| Compound | Symmetry | System | Method | Remark | Lowest ω_opt(Γ) (< 0 if imaginary) [1/cm] |
|---|---|---|---|---|---|
| Ir2Te | P63/mmc | - | MACE-MPA-0 (machine-learned potential) | doubtful: it relaxed to a cell whose proportions differ from the given one's by over 8% | 50.75 |
| YZn2Ge | P4/mmm | biaxially strained by +1.6% in the (001) plane | HSE06 hybrid DFT | - | 55.26 |
| W3Mo5 | P4/mmm | - | HSE06 hybrid DFT | - | 77.07 |
| Ca2Sn3Al | Cm | - | r2SCAN meta-GGA | - | 58.76 |